Computed values

Formula & Space group & Functional & Result \\
\hline
monoclinic BaYZrN3 & #15 & HSEsol & unit cell volume (Z = 4) 403.9 Å³ \\
Mg2Hg4S4TeSe & Cm & HSE06 & unit cell volume 647.2 Å³; number of atoms in the cell 24 \\
WS2 & P-6m2 & r2SCAN+rVV10 & unit cell volume (3 atoms) 59.40 Å³ \\
BaMg$_{11}$Ag & C2/m, monoclinic & r2SCAN & unit cell volume (Z = 2) 637.5 Å³ \\
MgVRh$_4$Ga$_2$ & P4/mmm, tetragonal & LDA & unit cell volume 106.4 Å³; number of formula units Z 1 \\
PbSnP$_2$S$_6$ & P2$_1$, monoclinic & r2SCAN & unit cell volume 475.8 Å³; number of formula units Z 2 \\
niobium diphosphide & C2/m, monoclinic & PET-OMAD-S (machine-learned potential) & unit cell volume 187.7 Å³; number of atoms in the cell 12 \\
LaHg$_2$ & P6/mmm, hexagonal & LDA & unit cell volume (3 atoms) 73.46 Å³ \\
Sn$_3$Ge$_2$ & Cm, monoclinic & PBEsol & unit cell volume 596.3 Å³; number of formula units Z 4 \\
Ga$_3$Al$_2$As$_2$P$_3$ & F222, orthorhombic & PET-OMAD-S (machine-learned potential) & unit cell volume 848.9 Å³; number of formula units Z 4 \\
Fe$_3$Pt$_2$ & P$\bar{3}$m1, trigonal & EAM (force field) & unit cell volume 68.70 Å³; number of atoms in the cell 5 \\
Cu$_{13}$O$_7$ & P$\bar{1}$, triclinic & r2SCAN+U+rVV10 & unit cell volume (40 atoms) 500.4 Å³; volume per atom 12.51 Å³ \\